First-principles data

Zr3WO8 (P1) by DFT-PBE => volume of the unit cell (Z = 1) 139.6 Å³
Co2NbSn (Fm-3m) by DFT-r2SCAN => unit cell volume 233.8 Å³, number of atoms in the cell 16
X2-yttrium orthosilicate (C2/c) by SevenNet-l3i5 (machine-learned potential) => cell volume (64 atoms) 889.8 Å³
Ge4Hf2Si2Ta (C222) by PET-OMat-S (machine-learned potential) => cell volume 302.5 Å³, number of formula units Z 2, volume per atom 16.81 Å³
Ta2NbAu (Ama2) by DFT-r2SCAN => unit-cell volume 283.2 Å³, number of atoms in the cell 16
CrF6Fe2 (P2) by r2SCAN+U => volume of the unit cell (18 atoms) 224.1 Å³
AuLaPbSeTe2 (Cmcm) by PET-OMAD-S (machine-learned potential) => cell volume V (24 atoms) 680.7 Å³
erbium manganite (Pnma) by DFT-HSE06 => conventional cell volume 221.4 Å³, number of atoms in the cell 20, volume per atom 11.07 Å³
copper(II) selenide (P4/nmm) by rev-vdW-DF2 => volume of the conventional unit cell (4 atoms) 75.52 Å³, volume per atom 18.88 Å³
CdMgSe3Zn (P3m1) by DFT-r2SCAN => cell volume 155.4 Å³, number of atoms in the cell 6
Fe10Hg3Mn4 (P-4m2) by DFT-r2SCAN => unit-cell volume (Z = 1) 244.3 Å³, volume per atom 14.37 Å³
Ag5Si (P-62m) by DFT-PBEsol => conventional cell volume 97.49 Å³, number of formula units Z 1
Br5Fr2P (I4mm) by BEEF-vdW => unit cell volume 715.8 Å³, number of atoms in the cell 16
zinc blende Si0.5Ge0.5 by GFN1-xTB (tight binding) => volume of the conventional unit cell (8 atoms) 185.1 Å³
ordered HgSnTe0.5S0.5Se (Cm) by rev-vdW-DF2 => unit cell volume 427.7 Å³, number of atoms in the cell 16, volume per atom 26.73 Å³
Li5NaSn2 (R3m) by DFT-r2SCAN => unit cell volume (hexagonal axes) 478.8 Å³, number of formula units Z 3